| crystal | space group | case | method | remark | result |
|---|---|---|---|---|---|
| Pb3Ga3Ge2SbO14 | P321 | electrons | r²SCAN + SOC | - | thermoelectric power (TEP) at 600 K with doping of 1e+18 per cubic centimetre -510 μV/K; thermoelectric power (TEP) at 600 K with doping of 1e+19 per cubic centimetre -314 μV/K; thermoelectric power (TEP) at 600 K with doping of 1e+20 per cubic centimetre -136 μV/K |
| La14ScSn | P4/mmm | - | r²SCAN | - | atomization energy per atom 4.00 eV/atom; theoretical density 6.26 g/cm^3; SOC-corrected formation energy -0.107 eV/atom |
| calcium dioxide | I4/mmm | - | r²SCAN | - | net spin moment 0.00 μ_B/atom |
| Ca3PdRh | Fmmm | - | r²SCAN | - | ΔHf -0.44 eV/atom |
| Pb3Sn2S3Te2 | Cm | - | r²SCAN | - | a 14.26 Å; length of lattice vector b 4.330 Å; unit-cell parameter c 10.98 Å |
| Pt2RhS6 | C2/m | - | r²SCAN+rVV10 | - | D(EF) with spin-orbit interaction 0.37 per eV per atom; binding energy per atom relative to free atoms (SOC included) 4.32 eV/atom |
| polar orthorhombic hafnium(IV) oxide | Pca21 | (Si_{Hf} + La_{Hf}) complex | r²SCAN | some electrons of La_Hf–Si_Hf(-3) may be the host's own | (1-/3-) level relative to the valence band maximum 4.52 eV |
| BaPbPdSi2 | I4mm | - | rSCAN | - | mean atomic volume 23.4 Å3/atom |
| AgAs2BaZn | I-4m2 | - | r²SCAN | - | ΔHf -0.63 eV/atom |
| CrO24P6Ti3 | R3 | - | r²SCAN | - | stiffness matrix element C15 -0.3 GPa |
| TiMnSn | P63/mmc | - | r²SCAN | - | Ti-projected spin moment magnitude from a calculation with spin-orbit coupling 1.30 Bohr magnetons; Mn-projected spin moment magnitude from a calculation with spin-orbit coupling 3.58 Bohr magnetons; total spin magnetization with SOC 2.02 μB per formula unit |
| Ba3MgO9Ru2 | P63/mmc | - | r²SCAN | - | bulk/shear modulus ratio 1.90; longitudinal sound velocity 5.62 km/s; shear wave velocity 3.12 km/s; Debye velocity 3.48 km/s; Debye temperature θD 433 K; theoretical minimum κL 1.2 W m⁻¹ K⁻¹ |
| Mg2Sb2Zn | Ibam | - | r²SCAN | may be too low, without LO-TO splitting | phonon cutoff frequency 246 1/cm |
| Au2S3Sn | Cmc21 | n-type conduction | HSE06 + SOC | - | thermoelectric power (TEP) at 900 K with doping of 1e+18 per cubic centimetre -677 μV/K; thermoelectric power (TEP) at 900 K with doping of 1e+19 per cubic centimetre -479 μV/K; thermoelectric power (TEP) at 900 K with doping of 1e+20 per cubic centimetre -284 μV/K; thermoelectric power (TEP) at 900 K with doping of 1e+21 per cubic centimetre -106 μV/K |
| Er2Rh3Si | R-3m | - | r²SCAN | - | optical dielectric constant (real part, 633 nm) -0.80; ε″(633 nm) 23 |
| Pt6SnZn | P4/mmm | - | r²SCAN | - | bulk elastic modulus 228 GPa |